Calculated properties

| compound | symmetry | system | functional | remark | result |
|---|---|---|---|---|---|
| C₆H₅K₂NaO₇ | P-1 | fluorine-on-oxygen substitution, 2i, frac. coords. 0.41 0.09 0.2, atomic μ fixed by the host's decomposition phases | r2SCAN+rVV10 with HSE06 band edges | further charges may be stable | ΔE_f(q = +1) with the Fermi energy at the VBM -0.90 eV; ΔE_f(q = 0) with the Fermi energy at the VBM 1.80 eV; ΔE_f(q = -1) with the Fermi energy at the VBM 4.57 eV |
| Li2In3AlGe2Sb2 | C2 | - | r2SCAN meta-GGA | - | E_form -0.28 eV/atom |
| C18H26CuN4O4 | P-1 | - | r2SCAN+rVV10 | - | effective valence band density of states (300 K) 6.8e+20 per cm³; energy offset ΔE to the next same-spin valence band 0.28 eV; magnitude of the VBM offset between spin channels 0.32 eV |
| Mn5Si3-type Ti₅Si₃ | - | - | HSE06+D3 | - | local spin moment on Ti 0.00 μ_B |
| CeNdO₂Cl₂ | P4mm | - | r2SCAN+U | - | M_tot (excl. Nd 4f) 1 μB per formula unit; magnetization μ_0M (Nd-4f moments not included) 0.10 T |
| PtSi₃As₂ | P1 | electrons | HSE06+SOC | - | (PF/τ)_max (300 K, abs(S) ≥ 100 μV/K) 11 ×10¹⁰ W/(m K² s) |
| LaFe3O6 | C2 | - | r2SCAN meta-GGA | - | V/N 12.2 Å³ per atom |
| orthorhombic LaGaO₃ | - | - | DFT-LDA | - | E_form -3.04 eV/atom |
| Mn₂HfTaO₈ | Cmmm | - | HSE06 hybrid DFT | - | magnitude of the largest Mn magnetic moment within atomic spheres 3.09 μ_B |
| Fe₁₀SnPb | C2/m | - | SevenNet-l3i5 (machine-learned potential) | doubtful: it relaxed to a cell whose proportions differ from the given one's by over 8% | V/N 13.4 Å³ per atom |
| CoB | Pnma | - | r2SCAN+D3 | - | E_form -0.32 eV/atom |
| Nd₄N₂Se₃ | C2/c | - | r2SCAN meta-GGA | - | averaged Nd self-IFC 159 N/m; averaged N self-IFC 175 N/m; averaged Se self-IFC 82 N/m |
| Sr₆Au₅Sb | Immm | - | r2SCAN meta-GGA | - | wavelength of the reflectance dip 430 nm; R at the reflectance dip 27 % |
| Tl2HgSiSe4 | I-42m | As on Se's site | the study of a defect (r2SCAN+rVV10, against HSE06's band edges, with one trapped carrier's self-interaction removed) | - | E_form (mid-gap Fermi level, growth conditions favoring the defect) 0.79 eV |
| HfVAl2 | P4/mmm | - | r2SCAN meta-GGA | - | size of the V NMR quadrupolar coupling C_Q 3.02 MHz; max. NQR freq. (V) 0.647 MHz; main component V_zz of the EFG tensor at Al -2.25 ×10²¹ V/m²; EFG asymmetry parameter η at the Al site 0.60; size of the Al NMR quadrupolar coupling C_Q 7.96 MHz; max. NQR freq. (Al) 2.25 MHz |
| Mg2Ni3Al | R-3m | - | r2SCAN meta-GGA | - | DOS at E_F 0.35 per eV per atom |
| Fm-3m Ag(100) on I41/amd YPO4(100), fit 2 | - | - | r2SCAN+rVV10 | - | shortest interfacial contact distance 2.31 Å; interface dipole barrier 0.0816 eV |
| amorphous 72HfO₂-28SrO (mol%) | - | - | r2SCAN+rVV10 | a learned potential made the glass; this method failed its lab check; its conductivities tend to be low | thermal conductivity at 100 K from Allen-Feldman theory 0.390 W m⁻¹ K⁻¹; thermal conductivity at 150 K from Allen-Feldman theory 0.516 W m⁻¹ K⁻¹; thermal conductivity at 200 K from Allen-Feldman theory 0.609 W m⁻¹ K⁻¹; thermal conductivity at 250 K from Allen-Feldman theory 0.675 W m⁻¹ K⁻¹; thermal conductivity at 400 K from Allen-Feldman theory 0.779 W m⁻¹ K⁻¹; thermal conductivity at 500 K from Allen-Feldman theory 0.811 W m⁻¹ K⁻¹ |
| LaNbO₄ | I4₁/a | native niobium interstitial | DD-RSH-CAM | - | (1+/2+) double donor level above the valence band 4.38 eV; (1+/2+) double donor level below the conduction band 2.67 eV; (0/1+) donor level above the valence band 5.28 eV; (0/1+) donor level below the conduction band 1.77 eV; (1−/0) acceptor level above the valence band 5.55 eV; (1−/0) acceptor level below the conduction band 1.50 eV |
| CdGaSbSe | R3m | (11-20) surface plane, against: Si | band alignment (HSE06, as a correction to r2SCAN+rVV10) | - | HSE06 conduction band offset at the most stable surface relative to Si 0.16 eV; HSE06 hole injection barrier from silicon at the most stable surface -0.33 eV; lower of the electron and hole barrier heights from silicon calculated with HSE06 -0.33 eV |
| matlockite-type CaHCl | - | - | r2SCAN+rVV10 | - | maximum M_2 (longitudinal acoustic mode) 7.23 10⁻¹⁵ s³/kg; Brillouin figure (n⁷p²/ρv)_max 172 10⁻⁹ m² s/kg; dn_avg/dP 10.43 10⁻³ per GPa; highest photoelastic stress coefficient 3.48 per TPa |
| CoPt₃Ni₄ | P4/mmm | - | HSE06 hybrid DFT | doubtful: it relaxed to a cell whose proportions differ from the given one's by over 8% | V/N 13.1 Å³ per atom |
| Na₃Ni₂O₆ | C2/m | - | r2SCAN meta-GGA | - | V/N 10.1 Å³ per atom |
| ZrTiAs₂ | P4/mmm | - | r2SCAN meta-GGA | - | V/N 19.2 Å³ per atom |
| SrPd₃Sn | Imma | - | r2SCAN meta-GGA | - | main component V_zz of the EFG tensor at Sr -0.58 ×10²¹ V/m²; EFG asymmetry parameter η at the Sr site 0.32; size of the Sr NMR quadrupolar coupling C_Q 4.31 MHz; max. NQR freq. (Sr) 0.712 MHz; main component V_zz of the EFG tensor at Sn -20.2 ×10²¹ V/m²; EFG asymmetry parameter η at the Sn site 0.24 |
| CeTbSe₂S | Cmcm | - | r2SCAN+rVV10 | 4f levels left out | density 6.27 g/cm3; M_tot (excl. Tb 4f) 1 μB per formula unit |
| Ba2Au4SnSb3 | P-4m2 | - | r2SCAN+rVV10 | - | product of resistivity and electron mean free path along the least favourable axis 51.9 ×10⁻¹⁶ Ω m² |
| LaPaC2 | R-3m | - | r2SCAN meta-GGA | - | K_0 132 GPa |
| TlV4O10 | P-1 | - | r2SCAN+U | - | average atomic basin volume of thallium from Bader analysis 28.6 Å3; average atomic basin volume of vanadium from Bader analysis 6.8 Å3; average atomic basin volume of oxygen from Bader analysis 14.3 Å3 |
| AlSc₄N₅ | R-3m | - | r2SCAN meta-GGA | - | E_form -2.02 eV/atom |
| Zr₂VPd₉ | P4/mmm | - | r2SCAN meta-GGA | - | theoretical electronic band gap 0.00 eV |
| SnGeS4 | I-4 | +3% biaxial strain in the (100) plane | r2SCAN meta-GGA | - | lowest zone-center optical phonon frequency (negative if imaginary) 78.07 cm^-1 |